Computed values

formula	space group	system	functional	remark	result
triclinic Li3HTeO5	P-1, No. 2	-	r²SCAN	-	bulk modulus 57 GPa
SrRhSn	C2/m	-	r²SCAN	-	real permittivity ε′ at 633 nm -4.2; imaginary part of the relative permittivity at 633 nm 17
AgNa₃O₂	Ibam	Ho atom occupying a Na lattice site, site 4a at 0 0 0.25, in the growth that favours it most	r2SCAN with HSE06 band edges	further charges may be stable	defect formation enthalpy with the Fermi energy at midgap 3.61 eV
Cd3Al2Ge3O12 garnet	-	-	G₀W₀@r2SCAN (with r2SCAN's spin-orbit coupling added)	-	calculated minimum direct band gap (G0W0+SOC) 5.03 eV; calculated minimum direct gap minus fundamental gap from G0W0 with spin-orbit coupling 0.10 eV
orthorhombic Ca2PdF6	Cmce, No. 64	-	r2SCAN with spin–orbit coupling	The undoped crystal's own electrons and holes change the coefficient by 10 μV/K or more up to 10¹⁸ per cm³ at 900 K, and the second set's often at heavier doping and lower temperature too. Those values hang on the gap, and on giving electrons and holes the same relaxation time. r2SCAN usually makes a gap too narrow. HSE06 gives these bands a gap of 3.76 eV; The holes are so heavy that they may hop rather than move in bands, which the calculation assumes	Seebeck coefficient S_b of the undoped material at 900 K -603 μV K⁻¹; Seebeck coefficient along c at zero doping and T = 900 K -738 μV K⁻¹
trigonal Zr3CN2	P-3m1, No. 164	-	GGA-PBEsol	-	density of states within about 0.4 eV of the Fermi energy 0.290 states/eV per atom; total-energy difference E − E(ordered P-6m2) -0.290 meV per atom
4H-silicon carbide	P63mc, No. 186	O_C-P_C pair	r²SCAN	-	metastable (3+/2+) triple donor level above the valence band 1.00 eV; metastable (2+/1+) double donor level above the valence band 0.75 eV
orthorhombic FrCeZnTe3	Cmcm, No. 63	-	r2SCAN+rVV10	-	largest magnetic moment from the spin density integrated over an atomic sphere 1.05 Bohr magnetons
orthorhombic LaSn2S4	Cmcm, No. 63	-	r2SCAN+rVV10	-	R at λ = 450 nm 41 %; R at λ = 550 nm 39 %; R at λ = 633 nm 34 %; R at λ = 650 nm 34 %
trigonal InGeSe3	P-31m, No. 162	n-type conduction	HSE06 with spin–orbit coupling	-	peak τ-scaled power factor σS²/τ at 900 K under the constraint abs(S) ≥ 100 μV K⁻¹ 8.0 ×10¹⁰ W/(m K² s)
CaZn2P2(0001) [P-3m1]/CdS(111)A [F-43m] interface	-	-	r2SCAN+rVV10 with HSE06 band edges	-	band offset VBM(CaZn2P2) − VBM(CdS) 1.52 eV; band offset CBM(CaZn2P2) − CBM(CdS) 0.909 eV
rhombohedral Ca2SeTe	R-3m, No. 166	-	GGA-PBEsol	-	cell volume per atom 28.0 Å³ per atom
orthorhombic YScPdAg	Amm2, No. 38	-	DFT-LDA	-	calculated band gap E_g 0.00 eV
tetragonal MgNiAu2	P4/mmm, No. 123	-	r²SCAN	-	density of states at the Fermi level 0.24 per eV per atom
orthorhombic MgCdAs4	F222, No. 22	superlattice with 1/1 periodicity	GGA-PBEsol	-	cell volume per atom 24.2 Å³ per atom
tetragonal PdCu3Au4	P4/mmm, No. 123	(103) surface plane	r²SCAN	-	work function φ 4.95 eV
MgBeZn4S6	P3m1	-	GGA-PBEsol	-	c13 45.83 GPa; c33 146.8 GPa; c44 26.13 GPa; Hill-averaged Poisson ratio 0.317; polycrystalline P-wave velocity 5.771 km/s; isotropic aggregate V_S 2.987 km/s
tetragonal La2Co4Ge3As	P4mm, No. 99	-	r²SCAN	-	C11 212 GPa; C12 56.7 GPa; C13 77.1 GPa; C33 146 GPa; C44 70.0 GPa; C66 60.7 GPa
monoclinic Ti8C2N3	C2/m, No. 12	-	r²SCAN	metallic, and in good metals electrons carry most of the heat	Pugh's ratio B/G 1.73; speed of sound (longitudinal) 8.37 km/s; v_t 4.78 km/s; Debye-averaged speed of sound 5.31 km/s; Θ_D 694 K; κ_L,min 1.9 W m⁻¹ K⁻¹
monoclinic Sc3Cu8	C2/m, No. 12	-	r²SCAN	-	enthalpy of formation -0.16 eV atom⁻¹
monoclinic C11H20N2O	P21, No. 4	-	r2SCAN+rVV10	-	enthalpy of formation -0.20 eV atom⁻¹
K3CuPd2F9	C2/m	-	r2SCAN+U	-	calculated density 4.27 g/cm3
tetragonal CaSc2Au3	P4/mmm, No. 123	-	SCAN+rVV10	-	density of states within about 0.2 eV of the Fermi energy 0.586 states/eV per atom
trigonal K3DyV2O8	P-3m1, No. 164	-	r²SCAN	-	valence-band separation E_v1 − E_v2 0.00 eV
monoclinic LaBi3Se6	P21/m, No. 11	Mg_La	r2SCAN+rVV10 with HSE06 band edges	-	(1+/1-) transition level above the valence band 0.32 eV; (1+/1-) transition level below the conduction band 1.25 eV
hexagonal AuMg5	P-62m, No. 189	-	GGA-PBEsol	-	lowest Γ-point phonon frequency excluding acoustic modes (imaginary reported as negative) 79.46 1/cm
triclinic Bi14CrO24	P1, No. 1	-	HSE	-	enthalpy of formation -1.18 eV atom⁻¹
cubic V6FeIr	Pm-3, No. 200	-	r²SCAN	-	net magnetization 0.00 μB per atom
trigonal CaMgNiF6	P-31c, No. 163	-	r2SCAN+U	-	C11 142 GPa; C12 67.9 GPa; C13 65.2 GPa; C33 97.2 GPa; C44 49.9 GPa; C15 11.5 GPa
orthorhombic TiWRhAl3	Amm2, No. 38	-	HSE	-	cell volume per atom 14.8 Å³ per atom
monoclinic InGa2As3	Cc, No. 9	-	r2SCAN+rVV10	-	nearest-neighbour Ga–As distance 2.44 Å; nearest-neighbour In–As distance 2.60 Å
orthorhombic Ag2GaAl6	Immm, No. 71	-	r²SCAN	-	volume-normalised absorption cross-section of a small spherical particle in water over 400–700 nm 5.7 μm²/μm³; volume-normalised absorption cross-section of a small spherical particle in water over 700–1350 nm 1.4 μm²/μm³